Calculated properties

elpasolite cesium sodium indium chloride by B1WC -> volume of the conventional unit cell 1155 Å³, number of formula units Z 4
Bi$_4$Ga$_3$InS$_4$ (space group P1) by BEEF-vdW -> volume of the conventional unit cell 374.5 Å³, number of formula units Z 1, volume per atom 31.21 Å³
CrTiC (space group P3m1) by DFT-PBE -> volume of the conventional unit cell (Z = 1) 33.88 Å³
Sc$_4$GeSe$_2$P (space group P2/m) by DFT-PBEsol -> volume of the conventional unit cell 155.8 Å³, number of formula units Z 1
Sb$_5$Se$_5$S$_2$ (space group C2/m) by DFT-r2SCAN -> volume of the conventional unit cell 677.0 Å³, number of atoms in the cell 24, volume per atom 28.21 Å³
SnCdRbCs (space group P2$_1$/m) by DFT-r2SCAN -> volume of the conventional unit cell (8 atoms) 354.5 Å³
Na$_6$Cl$_5$I (space group Cmmm) by DFT-PBEsol -> volume of the conventional unit cell 575.3 Å³, number of atoms in the cell 24
Be$_2$Zn$_2$HgS$_5$ (space group C2) by r2SCAN+rVV10 -> volume of the conventional unit cell (Z = 2) 362.2 Å³, volume per atom 18.11 Å³
GdScO$_3$ (gadolinium scandate) (space group Pnma) by rigid-ion Morse (force field) -> volume of the conventional unit cell 254.0 Å³, number of formula units Z 4, volume per atom 12.70 Å³
Ti$_2$ScB$_6$ (space group P6/mmm) by DFT-r2SCAN -> volume of the conventional unit cell (Z = 1) 80.91 Å³
Sb$_3$Te$_4$ (space group R$\bar{3}$m) by r2SCAN+rVV10 -> volume of the conventional unit cell (hexagonal axes) 671.4 Å³, number of atoms in the cell 21, volume per atom 31.97 Å³
WOI$_2$ (space group P$\bar{1}$) by HSE06+D3 -> volume of the conventional unit cell 1486 Å³, number of atoms in the cell 48
AlGaTe$_3$ (space group Cmc2$_1$) by HSE06+D3(BJ) -> volume of the conventional unit cell (20 atoms) 548.4 Å³
MnCo2FeN (space group P4/mmm) by DFT (LDA) -> volume of the conventional unit cell 48.54 Å³, number of formula units Z 1
PuSrTl$_2$Cl$_8$ (space group P2/m) by r2SCAN+rVV10 -> volume of the conventional unit cell (Z = 1) 344.5 Å³
YNbO$_4$ (yttrium niobate) (space group P2/c) by DFT-PBEsol -> volume of the conventional unit cell 144.3 Å³, number of atoms in the cell 12, volume per atom 12.02 Å³
MnF (manganese monofluoride) (space group Pnma) by DFT-PBE -> volume of the conventional unit cell 253.0 Å³, number of formula units Z 8, volume per atom 15.81 Å³
Ga$_{16}$Ni$_7$Ti$_6$N (space group Fm$\bar{3}$m) by DFT-r2SCAN -> volume of the conventional unit cell 1613 Å³, number of formula units Z 4, volume per atom 13.44 Å³
HgBe$_3$Te$_4$ (space group P$\bar{4}$3m) by PET-OMAD-S (machine-learned potential) -> volume of the conventional unit cell (8 atoms) 199.9 Å³
CS$_2$ (carbon disulfide) (space group R$\bar{3}$c) by HSE06+D3(BJ) -> volume of the conventional unit cell (hexagonal axes) 1877 Å³, number of formula units Z 24
RhRu$_7$ (space group P$\bar{6}$m2) by vdW-DF2 -> volume of the conventional unit cell 119.2 Å³, number of atoms in the cell 8, volume per atom 14.90 Å³
Hf$_2$Se$_4$I$_3$Br (space group P1) by r2SCAN+D3(BJ)-ATM -> volume of the conventional unit cell 315.5 Å³, number of formula units Z 1
In$_4$As$_3$P (space group P$\bar{4}$3m) by DFT-r2SCAN -> volume of the conventional unit cell 222.2 Å³, number of formula units Z 1, volume per atom 27.77 Å³
GeSnO$_4$ (space group P2$_1$/c) by rigid-ion Morse (force field) -> volume of the conventional unit cell 127.4 Å³, number of formula units Z 2